DFT results

TiRu6Al5 [Cmmm]; r2SCAN; unit cell volume (Z = 2): 323.3 Å³; volume per atom: 13.47 Å³
S8VZr3 [R-3m, #166]; rVV10; unit cell volume (hexagonal axes): 805.8 Å³; number of atoms in the cell: 36
CsCl-type FeV; PET-OMat-S (machine-learned potential); conventional cell volume: 23.83 Å³; number of atoms in the cell: 2
Al4CuRh [Cmmm, #65]; r2SCAN; volume of the unit cell (Z = 2): 168.9 Å³; volume per atom: 14.07 Å³
AlBO4Zn [I-4, #82]; B1WC; unit cell volume: 140.1 Å³; number of formula units Z: 2
Cd3SnZnSe5 [R3m]; PET-OMat-S (machine-learned potential); volume of the conventional unit cell (hexagonal axes): 709.8 Å³; number of formula units Z: 3; volume per atom: 23.66 Å³
TaZn5Zr6 [Immm, #71]; r2SCAN; unit cell volume: 450.7 Å³; number of formula units Z: 2
antifluorite Li2Te; PBEsol; unit cell volume (12 atoms): 268.0 Å³; volume per atom: 22.34 Å³
SeTeW [P-3m1, #164]; LDA; cell volume: 131.2 Å³; number of atoms in the cell: 6
In2P2O7 [P21/c]; r2SCAN+rVV10; volume of the conventional unit cell (44 atoms): 632.3 Å³
BeLiNaS2 [Ima2, #46]; PET-OMAD-S (machine-learned potential); unit cell volume: 329.3 Å³; number of formula units Z: 4; volume per atom: 16.47 Å³
CoF6Li4 [Cmcm, #63]; r2SCAN+U; unit cell volume: 385.4 Å³; number of atoms in the cell: 44